DFT results

ZrTe2S6 in #12 by r²SCAN+rVV10 → layer ionisation energy 6.16 eV, layer electron affinity 4.90 eV, layer thickness between outermost nuclei 3.04 Å, layer strain when freed 0.0 %, layer spacing in the crystal 5.95 Å, shortest contact between layers 3.63 Å
KLiPbO2 in #12 by r²SCAN+rVV10 → layer ionisation energy 4.95 eV, layer electron affinity 1.81 eV, layer thickness between outermost nuclei 5.40 Å, layer spacing in the crystal 7.46 Å, shortest contact between layers 3.96 Å